Calculations on monoclinic MoRhPt<sub>3</sub> in No. 8 with r2SCAN meta-GGA yield a nearest neighbours (Mo–Rh) of 2.56 Å, a nearest neighbours (Rh–Pt) of 2.66 Å and a nearest neighbours (Mo–Pt) of 2.68 Å.

With r2SCAN meta-GGA, we obtain for rhombohedral HfTaC<sub>2</sub> in No. 166 a wavelength (dip in reflectance) of 550 nm and a reflectance (dip in reflectance) of 24 %.

Calculations on tetragonal Ta<sub>4</sub>GaB in No. 124 with PET-OMAD-S (machine-learned potential) yield a bulk modulus of 196 GPa.

Calculations on rhombohedral RhSe in No. 160 with r2SCAN meta-GGA yield a field gradient Vzz (Rh) of 6.67 ×10²¹ V/m², a field gradient's asymmetry (Rh) of 0.92, a field gradient Vzz (Se) of -3.79 ×10²¹ V/m² and a field gradient's asymmetry (Se) of 0.08.

With r2SCAN meta-GGA, we obtain for monoclinic PdPtZn in No. 8 an interband ε2 (0.5 eV) of 91, an interband ε2 (0.75 eV) of 46, an interband ε2 (1 eV) of 32, an interband ε2 (1.25 eV) of 25, an interband ε2 (1.5 eV) of 23 and an interband ε2 (2 eV) of 17.

With r2SCAN+U, we obtain for rhombohedral NiTi<sub>3</sub>V<sub>2</sub>(PO<sub>4</sub>)<sub>6</sub> in No. 146 (calculated at 600 K) a lattice thermal conductivity within one 100 nm grain (a) of 2.1 W/(m K), a lattice thermal conductivity within one 100 nm grain (b) of 2.1 W/(m K) and a lattice thermal conductivity within one 100 nm grain (c) of 1.9 W/(m K).

Calculations on tetragonal NiPdSb in No. 129 with r2SCAN meta-GGA yield a plasma frequency of 5.55 eV, a rms Fermi velocity of 5.42 ×10⁵ m/s, a resistivity times mean free path of 9.38 ×10⁻¹⁶ Ω m², a lowest plasma frequency of 4.09 eV, a highest plasma frequency of 6.15 eV and a resistivity times mean free path along best axis of 8.02 ×10⁻¹⁶ Ω m².

Calculations on a (10-10)-oriented surface of hexagonal SrAu<sub>5</sub> in No. 191 (terminated by half a layer of Au over Au) with r2SCAN meta-GGA yield a surface energy of 0.92 J/m².